Simulation summary

1. rock-salt barium selenide: SCAN isotropic shear modulus 23.3 GPa, isotropic Young's modulus 58.5 GPa, isotropic Poisson's ratio 0.254, elastic constant C11 89.7 GPa, elastic constant C12 14.6 GPa, elastic constant C13 14.6 GPa
2. Eu2Zn(BO3)2 (C2/m): HSE06 calculated band gap 2.43 eV
3. Ta₁₈PdGe₁₁(110) surface (C2): r2SCAN surface energy 1.83 J/m²
4. LiCuO₂ (C2/m), temperature: 300: r2SCAN+U lattice thermal conductivity in its best direction at 300 K by the Boltzmann equation in r2SCAN+U 33.04 W/(m K), mean lattice thermal conductivity with one isotope of each element at 300 K by the Boltzmann equation in r2SCAN+U 15.66 W/(m K), share of the heat-carrying phonons' scattering that is by four-phonon collisions at 300 K by the Boltzmann equation in r2SCAN+U 15.4 %, free path beyond which half of the heat is carried at 300 K by the Boltzmann equation in r2SCAN+U 15.8 nm, lattice thermal conductivity along a at 300 K by the Boltzmann equation in r2SCAN+U 6.15 W/(m K), lattice thermal conductivity along b at 300 K by the Boltzmann equation in r2SCAN+U 33.04 W/(m K)